Computed values

K3Sr2MoO6 [C2/m] / r2SCAN+U / total magnetic moment 0.00 μB/formula unit
Cu₄SnTe₄ [No. 1] / r2SCAN+rVV10 / net moment per formula unit 0.00 μB
Tl2GeF6 [P-3m1] / HSE06 / total spin moment per formula unit 0.00 μB
Cs₂Cu₃CrF₁₂ [No. 166] / r2SCAN+U / total spin moment 1.00 μB per formula unit